Simulation summary

| compound | symmetry | theory | p-type doping limit above the valence-band top [eV] | n-type doping limit below the conduction-band bottom [eV] |
|---|---|---|---|---|
| Sr3Si2 | P43212, No. 96 | the study of doping limits (r2SCAN, against HSE06's band edges) | -0.17 | -0.125 |